First-principles data

We ran PBEsol+DMFT on Au₂Pd₃Ca (P6/mmm, hexagonal) and found that its γ is 5.568 mJ/(mol K²).
When CaLi₂Br₄ (C2/m, monoclinic) is calculated with r2SCAN+rVV10, the heat capacity at constant volume (50 K) is 71.4 J/(mol K), the heat capacity at constant volume (100 K) is 115.5 J/(mol K), the heat capacity at constant volume (200 K) is 151.9 J/(mol K), the heat capacity at constant volume (298 K) is 163.1 J/(mol K), the heat capacity at constant volume (600 K) is 171.5 J/(mol K) and the heat capacity at constant volume (1000 K) is 173.6 J/(mol K).
We ran DFT-r2SCAN on ordered Sn₀.₈₇₅Ge₀.₁₂₅O₂ (Immm, orthorhombic) and found that its equilibrium volume at room temperature is 11.83 Å^3/atom, its density at room temperature is 6.78 g/cm3, its B_static is 205 GPa, its bulk modulus at 0 K is 200 GPa, its bulk modulus at room temperature is 198 GPa and its Cp(300 K) is 55.5 J/(mol K).
When Au₂AgCa₃ (P4/mmm, tetragonal) is calculated with DFT-r2SCAN, the hull distance is 35 meV/atom, the cohesive energy per atom is 3.30 eV per atom, the N(EF) is 0.72 per eV per atom, the bare Sommerfeld coefficient is 10.20 mJ/(mol K²), the calculated density is 7.19 g/cm3 and the ΔHf (incl. SOC) is -0.646 eV per atom.
When CaLa2ZnN (P4/mmm) is calculated with r2SCAN+rVV10, the hull distance is 55 meV/atom, the cohesive energy per atom is 4.16 eV per atom, the N(EF) is 0.79 per eV per atom, the bare Sommerfeld coefficient is 9.30 mJ/(mol K²) and the calculated density is 5.33 g/cm3.
When Zn₂Ru₂P (P4/mbm, tetragonal) is calculated with DFT-r2SCAN, the hull distance is 63 meV/atom, the cohesive energy per atom is 4.10 eV per atom, the N(EF) is 0.32 per eV per atom, the bare Sommerfeld coefficient is 3.80 mJ/(mol K²) and the calculated density is 8.39 g/cm3.
We ran DFT-PBEsol on AlGaInAs₃ (Cm, monoclinic) and found that its lowest zone-center optical phonon frequency (negative if imaginary) is 60.12 1/cm, its mean coefficient of linear thermal expansion at room temperature is 4.598 ppm/°C, its average Grüneisen parameter at room temperature is 0.576, its isobaric heat capacity at room temperature is 138.66 J/(mol K) and its absolute entropy at 298.15 K is 202.14 J/(mol K).
When W₂SrO₆ (C2/m, monoclinic) is calculated with r2SCAN+U, the vibrational entropy S_vib at T = 50 K is 20.7 J/(mol K), the vibrational entropy S_vib at T = 100 K is 60.3 J/(mol K), the vibrational entropy S_vib at T = 200 K is 134.1 J/(mol K), the vibrational entropy S_vib at T = 298 K is 195.3 J/(mol K), the vibrational entropy S_vib at T = 600 K is 329.4 J/(mol K) and the vibrational entropy S_vib at T = 1000 K is 438.3 J/(mol K).
We ran DFT-r2SCAN on Zr₃Si (Pnma, orthorhombic) and found that its hull distance is 69 meV/atom, its cohesive energy per atom is 5.99 eV per atom, its N(EF) is 0.83 per eV per atom, its bare Sommerfeld coefficient is 7.84 mJ/(mol K²) and its calculated density is 5.99 g/cm3.
When GaPd₃Li (Cmcm, orthorhombic) is calculated with DFT-r2SCAN, the hull distance is 0.0 meV/atom, the cohesive energy per atom is 3.95 eV per atom, the N(EF) is 0.25 per eV per atom, the bare Sommerfeld coefficient is 2.95 mJ/(mol K²) and the calculated density is 9.56 g/cm3.
We ran DFT-r2SCAN on IrNi₂CoSc₄ (R3̄m, rhombohedral) and found that its hull distance is 10 meV/atom, its cohesive energy per atom is 5.26 eV per atom, its N(EF) is 0.46 per eV per atom, its bare Sommerfeld coefficient is 8.64 mJ/(mol K²), its calculated density is 7.10 g/cm3 and its ΔHf (incl. SOC) is -0.599 eV per atom.
We ran r2SCAN+U+rVV10 on WCl4 (P-1) and found that its heat capacity at constant volume (50 K) is 38.0 J/(mol K), its heat capacity at constant volume (100 K) is 73.0 J/(mol K), its heat capacity at constant volume (200 K) is 104.5 J/(mol K), its heat capacity at constant volume (298 K) is 114.5 J/(mol K), its heat capacity at constant volume (600 K) is 122.0 J/(mol K) and its heat capacity at constant volume (1000 K) is 123.5 J/(mol K). When WCl4 (C2/m) is measured, the heat capacity is 129.5 J/(mol K) (298 K).
We ran r2SCAN+U on TaMnLaSrO₆ (Pc, monoclinic) and found that its vibrational entropy S_vib at T = 50 K is 19 J/(mol K), its vibrational entropy S_vib at T = 100 K is 66 J/(mol K), its vibrational entropy S_vib at T = 200 K is 159 J/(mol K), its vibrational entropy S_vib at T = 298 K is 234 J/(mol K), its vibrational entropy S_vib at T = 600 K is 390 J/(mol K) and its vibrational entropy S_vib at T = 1000 K is 513 J/(mol K).
We ran PBEsol+DMFT on V₂Lu (P6/mmm, hexagonal) and found that its γ is 10.356 mJ/(mol K²).
When VTaN (P3m1, trigonal) is calculated with PBEsol+DMFT, the γ is 4.170 mJ/(mol K²).
We ran DFT-r2SCAN on Co₂NdB₂ (I4/mmm, tetragonal) and found that its hull distance is 0.0 meV/atom, its N(EF) is 0.36 per eV per atom, its bare Sommerfeld coefficient is 4.25 mJ/(mol K²) and its calculated density is 7.45 g/cm3.
When InFe₂Y (Pmma, orthorhombic) is calculated with DFT-r2SCAN, the hull distance is 82 meV/atom, the cohesive energy per atom is 4.19 eV per atom, the N(EF) is 0.61 per eV per atom, the bare Sommerfeld coefficient is 5.80 mJ/(mol K²) and the calculated density is 6.96 g/cm3.
When Al₅NiRh₆ (Cmmm, orthorhombic) is calculated with PBEsol+DMFT, the γ is 22.28 mJ/(mol K²).
We ran DFT-r2SCAN on NdP₃O₉ (C222₁, orthorhombic) and found that its heat capacity at constant volume (50 K) is 39 J/(mol K), its heat capacity at constant volume (100 K) is 88 J/(mol K), its heat capacity at constant volume (200 K) is 160 J/(mol K), its heat capacity at constant volume (298 K) is 205 J/(mol K), its heat capacity at constant volume (600 K) is 274 J/(mol K) and its heat capacity at constant volume (1000 K) is 303 J/(mol K).
When In₂LaCa (I4/mmm, tetragonal) is calculated with DFT-r2SCAN, the hull distance is 0.0 meV/atom, the cohesive energy per atom is 3.34 eV per atom, the N(EF) is 0.38 per eV per atom, the bare Sommerfeld coefficient is 3.60 mJ/(mol K²) and the calculated density is 5.74 g/cm3.
When AuIn₂:Sb (7 Sb_In per 14 In sites) is calculated with DFT-r2SCAN (remark: it fails the test of stability), the relative volume of formation is 0.605 %, the formation enthalpy ΔHf is -0.0741 eV/atom and the energy above the convex hull of competing phases is 0.11 eV/atom.
When MnCo3N (Pm-3m) is calculated with DFT-r2SCAN, the hull distance is 86 meV/atom, the cohesive energy per atom is 4.59 eV per atom, the N(EF) is 0.22 per eV per atom, the bare Sommerfeld coefficient is 2.55 mJ/(mol K²) and the calculated density is 7.76 g/cm3.
When Ca₇K₂ (P3̄m1, trigonal) is calculated with PBEsol, harmonic, at constant volume, the constant-volume heat capacity at 298 K (PBEsol, harmonic approximation) is 219.6 J/(mol K).
When YPdGa2Al (I-4m2) is calculated with DFT-r2SCAN, the hull distance is 77 meV/atom, the cohesive energy per atom is 4.26 eV per atom, the N(EF) is 0.41 per eV per atom, the bare Sommerfeld coefficient is 4.80 mJ/(mol K²) and the calculated density is 6.63 g/cm3.
When AlB2-type CrB₂ is calculated with PBEsol+DMFT, the γ is 12.837 mJ/(mol K²). When it is measured, the Sommerfeld coefficient is 13.59 mJ/(mol K²).
When Ga₈Pd₂Rh (C2/m, monoclinic) is calculated with DFT-r2SCAN, the hull distance is 60 meV/atom, the cohesive energy per atom is 3.66 eV per atom, the N(EF) is 0.32 per eV per atom, the bare Sommerfeld coefficient is 8.2 mJ/(mol K²) and the calculated density is 8.11 g/cm3.
When Sn₂Ru₂Sc (Pmmn, orthorhombic) is calculated with DFT-r2SCAN, the hull distance is 90 meV/atom, the cohesive energy per atom is 5.01 eV per atom, the N(EF) is 0.57 per eV per atom, the bare Sommerfeld coefficient is 6.75 mJ/(mol K²), the calculated density is 8.41 g/cm3 and the ΔHf (incl. SOC) is -0.383 eV per atom.
When VAlSc₂O₆ (R3, rhombohedral) is calculated with r2SCAN+U, the heat capacity at constant volume (50 K) is 11 J/(mol K), the heat capacity at constant volume (100 K) is 52 J/(mol K), the heat capacity at constant volume (200 K) is 137 J/(mol K), the heat capacity at constant volume (298 K) is 183 J/(mol K), the heat capacity at constant volume (600 K) is 229 J/(mol K) and the heat capacity at constant volume (1000 K) is 242 J/(mol K).
When BiPd₄Ba₂Sb₃ (P4̄m2, tetragonal) is calculated with r2SCAN+rVV10, the hull distance is 2 meV/atom, the cohesive energy per atom is 4.15 eV per atom, the N(EF) is 0.46 per eV per atom, the bare Sommerfeld coefficient is 10.9 mJ/(mol K²), the calculated density is 8.60 g/cm3 and the ΔHf (incl. SOC) is -0.826 eV per atom.
We ran DFT-r2SCAN on Ga2S2Te (I41md) and found that its lowest zone-center optical phonon frequency (negative if imaginary) is 53.54 1/cm, its mean coefficient of linear thermal expansion at room temperature is 8.844 ppm/°C, its average Grüneisen parameter at room temperature is 0.562, its isobaric heat capacity at room temperature is 114.15 J/(mol K) and its absolute entropy at 298.15 K is 165.50 J/(mol K).
We ran DFT-r2SCAN on BiGa₅In₅ (P6̄m2, hexagonal) and found that its hull distance is 104 meV/atom, its cohesive energy per atom is 2.50 eV per atom, its N(EF) is 0.28 per eV per atom, its bare Sommerfeld coefficient is 7.2 mJ/(mol K²), its calculated density is 7.08 g/cm3 and its ΔHf (incl. SOC) is 0.089 eV per atom.
When PtCa₂O₄ (Cmmm, orthorhombic) is calculated with r2SCAN, harmonic, the ω_upper/ω_lower of the lowest phonon gap (r2SCAN, 1 if none) is 1, the zero-point energy EZP from r2SCAN phonons is 64.3 meV/atom and the phonon entropy at 298 K calculated with r2SCAN is 131.6 J/(mol K).